Calculated properties

- BaZr3O4F6 in Fm-3m, at 600 K: r²SCAN lattice thermal conductivity 2.2 W/(m K), isotopically pure lattice thermal conductivity 2.2 W/(m K), lattice thermal conductivity in 100 nm grains 1.9 W/(m K), lattice thermal diffusivity 0.67 mm²/s, isochoric heat capacity 3.26 MJ/(m³ K), heat capacity weighted anharmonic linewidth percent of frequency 4.3